Simulation summary

Calculations on Ba1 In6 Pt1 in P4/mmm, No. 123 with DFT-r2SCAN yield a hull distance of 18 meV atom⁻¹, a cohesive energy of 3.29 eV/atom, an electronic DOS g(E_F) of 0.31 per eV per atom, a Sommerfeld constant without mass enhancement of 5.76 mJ/(mol K²), a crystallographic density D_x of 8.00 g/cm3 and a formation enthalpy with spin-orbit coupling of -0.527 eV/atom.
Calculations on B2 Ir3 Tb1 in P6/mmm, No. 191 with DFT-r2SCAN (remark: 4f levels left out) yield a hull distance of 8 meV atom⁻¹, an electronic DOS g(E_F) of 0.28 per eV per atom, a Sommerfeld constant without mass enhancement of 3.96 mJ/(mol K²), a crystallographic density D_x of 15.67 g/cm3 and a formation enthalpy with spin-orbit coupling of -0.748 eV/atom.
Calculations on Mg1 Mn4 S8 Zn1 in I-4m2, No. 119 with DFT-r2SCAN yield a hull distance of 54 meV atom⁻¹, a cohesive energy of 3.82 eV/atom, an electronic DOS g(E_F) of 0.28 per eV per atom, a Sommerfeld constant without mass enhancement of 9.1 mJ/(mol K²) and a crystallographic density D_x of 3.57 g/cm3.
Calculations on Mn7 O12 Y1 in Im-3, No. 204 with DFT-r2SCAN yield a hull distance of 45 meV atom⁻¹, a cohesive energy of 5.34 eV/atom, an electronic DOS g(E_F) of 0.16 per eV per atom, a Sommerfeld constant without mass enhancement of 7.6 mJ/(mol K²) and a crystallographic density D_x of 5.45 g/cm3.
Calculations on Pt9 Zn2 Zr1 in P4/mmm, No. 123 with DFT-r2SCAN yield a hull distance of 6 meV atom⁻¹, a cohesive energy of 5.62 eV/atom, an electronic DOS g(E_F) of 0.70 per eV per atom, a Sommerfeld constant without mass enhancement of 19.8 mJ/(mol K²), a crystallographic density D_x of 17.93 g/cm3 and a formation enthalpy with spin-orbit coupling of -0.607 eV/atom.
Calculations on Au1 Ca1 Ga2 Pd1 in I-4m2, No. 119 with DFT-r2SCAN yield a hull distance of 68 meV atom⁻¹, a cohesive energy of 3.72 eV/atom, an electronic DOS g(E_F) of 0.40 per eV per atom, a Sommerfeld constant without mass enhancement of 4.70 mJ/(mol K²), a crystallographic density D_x of 8.17 g/cm3 and a formation enthalpy with spin-orbit coupling of -0.668 eV/atom.
With DFT-r2SCAN, we obtain for CaAu4Zn6 in P-6m2 a hull distance of 4 meV atom⁻¹, a cohesive energy of 2.60 eV/atom, an electronic DOS g(E_F) of 0.34 per eV per atom, a Sommerfeld constant without mass enhancement of 8.7 mJ/(mol K²), a crystallographic density D_x of 10.38 g/cm3 and a formation enthalpy with spin-orbit coupling of -0.379 eV/atom.
Calculations on Nb3 V8 Zr1 in P3m1, No. 156 with DFT-r2SCAN yield a hull distance of 23 meV atom⁻¹, a cohesive energy of 5.22 eV/atom, an electronic DOS g(E_F) of 1.27 per eV per atom, a Sommerfeld constant without mass enhancement of 36.0 mJ/(mol K²) and a crystallographic density D_x of 6.99 g/cm3.
Calculations on Cu1 Ga12 Mg3 in P4/mmm, No. 123 with DFT-r2SCAN yield a hull distance of 110 meV atom⁻¹, a cohesive energy of 2.69 eV/atom, an electronic DOS g(E_F) of 0.35 per eV per atom, a Sommerfeld constant without mass enhancement of 13.3 mJ/(mol K²) and a crystallographic density D_x of 5.86 g/cm3.
Calculations on As1 Fe1 Hf1 in P4/nmm, No. 129 with DFT-r2SCAN yield a hull distance of 86 meV atom⁻¹, a cohesive energy of 5.31 eV/atom, an electronic DOS g(E_F) of 0.31 per eV per atom, a Sommerfeld constant without mass enhancement of 2.19 mJ/(mol K²), a crystallographic density D_x of 10.89 g/cm3 and a formation enthalpy with spin-orbit coupling of -0.681 eV/atom.
With DFT-r2SCAN, we obtain for Ca1 Ni2 P2 in P-3m1, No. 164 a hull distance of 80 meV atom⁻¹, a cohesive energy of 4.48 eV/atom, an electronic DOS g(E_F) of 0.54 per eV per atom, a Sommerfeld constant without mass enhancement of 6.40 mJ/(mol K²) and a crystallographic density D_x of 4.54 g/cm3.
With DFT-r2SCAN, we obtain for C1 Se2 Ti6 in C2/m, No. 12 a hull distance of 13 meV atom⁻¹, a cohesive energy of 5.40 eV/atom, an electronic DOS g(E_F) of 0.65 per eV per atom, a Sommerfeld constant without mass enhancement of 13.77 mJ/(mol K²) and a crystallographic density D_x of 5.69 g/cm3.